Ag2GaS3 [Imm2] | r2SCAN | band centre from the Fermi level (filled shells, S 3p): -2.94 eV
tetragonal As2 Cu1 Ho1 [P4/nmm] | r2SCAN | band centre from the Fermi level (filled shells, As 4p): -3.33 eV
cubic Am1 Cl6 Cs2 Cu1 [Fm-3m] | r2SCAN+rVV10 | band centre from the Fermi level (filled shells, Am 5f): -0.79 eV | electrons per atom (filled shells, Cl 3p): 5.5 | band centre from the Fermi level (filled shells, Cl 3p): -3.72 eV
hexagonal Cs1 Eu1 S2 [P63/mmc] | r2SCAN+rVV10 | band centre from the Fermi level (filled shells, S 3p): -1.50 eV